According to r2SCAN+SOC, CrTiC in P-62m has a magnetocrystalline anisotropy K of -0.68 MJ/m³, a magnetocrystalline energy of -0.13 meV per magnetic atom and a magnetization due to electron spin of 0.49 T.
At the r2SCAN+SOC level, ZrSc2MnS6 in R3 shows a magnetocrystalline anisotropy K of 0.017 MJ/m³ and a magnetocrystalline energy of 0.022 meV per magnetic atom.
According to r2SCAN+SOC, MnRhIr2 in I-4m2 has a magnetocrystalline anisotropy K of -1.96 MJ/m³ and a magnetocrystalline energy of -0.68 meV per magnetic atom.
At the r2SCAN+SOC level, MnTlLiBr6 in P312 shows a magnetocrystalline anisotropy K of 0.0045 MJ/m³ and a magnetocrystalline energy of 0.0068 meV per magnetic atom.
At the r2SCAN+SOC level, InMn3Sb5 in P6/mmm shows a magnetocrystalline anisotropy K of -2.33 MJ/m³ and a magnetocrystalline energy of -1.1 meV per magnetic atom.
At the r2SCAN+SOC level, HgMnCl4 in R-3m shows a magnetocrystalline anisotropy K of -0.15 MJ/m³, a magnetocrystalline energy of -0.13 meV per magnetic atom and a magnetization due to electron spin of 0.40 T.
At the r2SCAN+SOC level, AuCoLa2N in P4/mmm shows a magnetocrystalline anisotropy K of 0.42 MJ/m³ and a magnetocrystalline energy of 0.27 meV per magnetic atom.
According to r2SCAN+SOC, Hf3Co4Zn in R-3m has a magnetocrystalline anisotropy K of 0.68 MJ/m³, a magnetocrystalline energy of 0.12 meV per magnetic atom, an anisotropy field of 8.1 T, a κ (magnetic hardness) of 4.39, a theoretical limit of the magnetic energy product (BH)_max of 9 kJ/m³ and a magnetization due to electron spin of 0.21 T.
According to r2SCAN+SOC, Ni4MnY2Ge3 in P-4m2 has a magnetocrystalline anisotropy K of 0.051 MJ/m³ and a magnetocrystalline energy of 0.050 meV per magnetic atom.
At the r2SCAN+SOC level, Cr4V5 in I4/mmm shows a magnetocrystalline anisotropy K of 0.15 MJ/m³ and a magnetocrystalline energy of 0.012 meV per magnetic atom.
According to r2SCAN+SOC, Ir5Cr in Cmmm has a magnetocrystalline anisotropy K of 4.66 MJ/m³, a magnetocrystalline energy of 2.4 meV per magnetic atom and a magnetization due to electron spin of 0.16 T.
According to r2SCAN+SOC, SrSc2Ni9 in R-3m has a magnetocrystalline anisotropy K of -0.13 MJ/m³ and a magnetization due to electron spin of 0.16 T.